Computed values

r2SCAN+rVV10 predicts that C6H8CuN6O8 (P21/c) has a mean atoms-in-molecules (AIM) charge on Cu of 1.30 e, a mean atoms-in-molecules (AIM) charge on C of 1.11 e, a mean atoms-in-molecules (AIM) charge on O of -0.90 e, a mean atoms-in-molecules (AIM) charge on N of -0.80 e and a mean atoms-in-molecules (AIM) charge on H of 0.50 e.
r2SCAN predicts that La2Pd2Zn15 (R-3m) has a mean atoms-in-molecules (AIM) charge on La of 1.44 e, a mean atoms-in-molecules (AIM) charge on Pd of -0.63 e and a mean atoms-in-molecules (AIM) charge on Zn of -0.11 e.
r2SCAN+rVV10 predicts that Ba2IrZnN (P4/mmm) has a mean atoms-in-molecules (AIM) charge on Ba of 1.19 e, a mean atoms-in-molecules (AIM) charge on Ir of -0.39 e, a mean atoms-in-molecules (AIM) charge on Zn of -0.72 e and a mean atoms-in-molecules (AIM) charge on N of -1.27 e.
r2SCAN gives Mg4NiZn3 (P4/mmm) a mean atoms-in-molecules (AIM) charge on Mg of 1.55 e, a mean atoms-in-molecules (AIM) charge on Ni of -1.81 e and a mean atoms-in-molecules (AIM) charge on Zn of -1.46 e.